Simulation summary

| formula | symmetry | method | result |
|---|---|---|---|
| VRu$_2$Zn | P4/mmm, no. 123 | r2SCAN | volume of the conventional unit cell 53.19 Å³; number of formula units Z 1; volume per atom 13.30 Å³ |
| LiSr$_2$PuSe$_4$ | P2/m, no. 10 | r2SCAN+rVV10 | volume of the conventional unit cell 219.2 Å³; number of formula units Z 1 |
| Zn$_3$Mg | P6$_3$/mmc, no. 194 | r2SCAN+SOC | volume of the conventional unit cell 124.7 Å³; number of formula units Z 2; volume per atom 15.59 Å³ |
| R-phase BiFeO$_3$ | - | WC | volume of the conventional unit cell (hexagonal axes) 363.7 Å³; number of formula units Z 6; volume per atom 12.12 Å³ |
| Ti$_2$PtAl | P3m1, no. 156 | PBE+rVV10L | volume of the conventional unit cell (Z = 1) 64.43 Å³ |
| ordered MoS$_{0.25}$Se$_{1.75}$ | Cm, no. 8 | PBE+D3(BJ) | volume of the conventional unit cell (24 atoms) 466.4 Å³; volume per atom 19.43 Å³ |
| FeCo$_2$Pt | Pmmm, no. 47 | PBEsol | volume of the conventional unit cell (Z = 1) 47.80 Å³ |
| TaIrGe | F$\bar{4}$3m, no. 216 | r2SCAN+rVV10 | volume of the conventional unit cell 212.6 Å³; number of atoms in the cell 12 |
| SnS | Pmn2$_1$, no. 31 | HSE06+D3 | volume of the conventional unit cell 98.72 Å³; number of atoms in the cell 4; volume per atom 24.68 Å³ |
| Na$_3$AgO$_2$ | Ibam, no. 72 | r2SCAN | volume of the conventional unit cell (24 atoms) 346.6 Å³ |
| C14H10N2OS | Pc | r2SCAN+rVV10 | volume of the conventional unit cell (Z = 2) 563.9 Å³ |
| Ca2AuN | R3m | r2SCAN | volume of the conventional unit cell (hexagonal axes) 242.7 Å³; number of formula units Z 3 |
| AgInSe$_2$ | I4/mcm, no. 140 | LDA | volume of the conventional unit cell 343.9 Å³; number of formula units Z 4 |
| Nb6RuAu | Pm-3 | rSCAN | volume of the conventional unit cell (Z = 1) 138.4 Å³ |
| In$_2$ScPd$_3$ | P4/mmm, no. 123 | r2SCAN | volume of the conventional unit cell (6 atoms) 106.0 Å³; volume per atom 17.67 Å³ |
| β-Ag$_8$SnSe$_6$ | - | PBE | volume of the conventional unit cell (Z = 2) 721.5 Å³ |